DFT-r2SCAN gives Al₂Ge₂O₇ in C2/c a vibrational free energy (50 K) of 86 meV/atom, a vibrational free energy (100 K) of 85 meV/atom, a vibrational free energy (200 K) of 79 meV/atom, a vibrational free energy (298 K) of 66 meV/atom, a vibrational free energy (600 K) of -4 meV/atom and a vibrational free energy (1000 K) of -150 meV/atom.
DFT-r2SCAN predicts that CuMg4O5 in I4/mmm (remark: has imaginary modes; without LO-TO splitting) has a highest zone-center phonon of 641 cm-1.
r2SCAN+U gives Ca₂ZrWO₆ in P2₁/c a gap slope with pressure of -5.6 meV/GPa, a theoretical gap slope with log volume of 0.96 eV, a theoretical least direct gap slope with log volume of 0.30 eV, a log moment slope with log volume of 0.23 and a hydrostatic bulk modulus of 170 GPa.
r2SCAN+U+rVV10 gives Rb₄LiMn₃Br₁₂ in Im3̄m an electrons per atom (filled shells, Rb 4p) of 6.0, a band centre from the Fermi level (filled shells, Rb 4p) of -9.83 eV, an electrons per atom (filled shells, Mn 3d) of 5.2, a band centre from the Fermi level (filled shells, Mn 3d) of -3.87 eV, an electrons per atom (filled shells, Br 4p) of 5.6 and a band centre from the Fermi level (filled shells, Br 4p) of -1.98 eV.